CuZrF6 (I4/mmm)
functional: r2SCAN shifted to the HSE06 gap
refractive index at long wavelengths: 1.41
electronic permittivity: 2.00
refractive index at 589 nm: 1.42
birefringence at long wavelengths: 0.009
birefringence at 589 nm: 0.012
Abbe number: 73

triclinic C16H19N2Sb (P-1)
functional: r2SCAN+rVV10 shifted to the HSE06 gap
refractive index at long wavelengths: 1.87
electronic permittivity: 3.49
refractive index at 589 nm: 1.94
birefringence at long wavelengths: 0.211
birefringence at 589 nm: 0.253
Abbe number: 12